DFT results

| Formula | Space group | Case | Theory | Remark | net magnetization [μB per atom] |
|---|---|---|---|---|---|
| VOF$_{2}$ | C2/c | - | PBEsol | - | 0.25 |
| LiPdAl$_{2}$ | Fm$\bar{3}$m | - | r2SCAN | - | 0.00 |
| NaScP$_{2}$O$_{7}$ | P2$_{1}$/c | - | r²SCAN+rVV10 | - | 0.00 |
| CeZnSbO | P4/nmm | - | r2SCAN | - | 0.25 |
| SrCa$_{3}$Au | Pm$\bar{3}$m | - | r2SCAN | - | 0.01 |
| Si3BP5 | P3m1 | - | r²SCAN+rVV10 | - | 0.00 |
| BaPtBi | P-6m2 | - | r²SCAN+rVV10 | - | 0.03 |
| Rb$_{2}$MnVF$_{6}$ | Fm$\bar{3}$m | - | r²SCAN+U | - | 0.20 |
| NiNb2O6 | C2/m | - | r²SCAN+U | - | 0.00 |
| antifluorite Rb$_{2}$Te | - | - | r2SCAN | - | 0.00 |
| Ti$_{2}$MnPt | P4/mmm | - | r2SCAN | - | 0.22 |
| Gd$_{2}$MnN$_{3}$ | Immm | - | r2SCAN | - | 0.00 |
| CrAuSe$_{4}$ | P2/m | spins 120° spiral | LDA | - | 0.00 |
| Y2CoTi2N5 | Cm | - | r2SCAN | - | 0.00 |
| NaLi$_{4}$Ti$_{10}$B$_{24}$ | P6/mmm | - | r2SCAN | - | 0.00 |
| BaPaAs$_{2}$ | R$\bar{3}$m | - | r²SCAN+rVV10 | - | 0.21 |
| K$_{2}$GaCoO$_{4}$ | Pm | - | r2SCAN | - | 0.00 |
| Rb$_{3}$PaPu$_{3}$Se$_{8}$ | R$\bar{3}$m | - | r²SCAN+rVV10 | - | 1.07 |
| VFeGa | I4mm | - | r2SCAN | - | 0.22 |
| Zn$_{3}$BN$_{3}$ | P6$_{3}$/m | - | r2SCAN | - | 0.00 |
| Y5Ta2O12 | C2/m | - | r2SCAN | - | 0.00 |
| Fe$_{2}$TiO$_{5}$ | C2/c | - | r²SCAN+U | - | 0.00 |
| MoGaOCl$_{4}$ | C2 | - | TASK | - | 0.14 |
| Y$_{6}$MnTe$_{2}$ | P$\bar{6}$2m | - | r²SCAN+rVV10 | - | 0.07 |
| LuHfTaN$_{4}$ | P2$_{1}$/c | - | r2SCAN | - | 0.00 |
| Zr$_{4}$TiAl$_{3}$ | Fmmm | - | LAK | - | 0.15 |
| Ge$_{2}$MnTe$_{4}$ | R$\bar{3}$m | +1.5% biaxial strain in the (0001) plane | r²SCAN+rVV10 | - | 0.50 |
| ZrVSe4 | C2/m | - | r²SCAN+rVV10 | - | 0.18 |
| Hf$_{2}$TiInN | P4/mmm | - | r2SCAN | - | 0.00 |
| LiNb$_{8}$O$_{14}$ | Pbam | - | r2SCAN | the magnetic order is undecided | 0.04 |
| MgTaCo$_{2}$ | P4/mmm | - | r2SCAN | - | 0.33 |
| MgMo$_{2}$CN$_{2}$ | P6$_{3}$/mmc | - | PBEsol | - | 0.00 |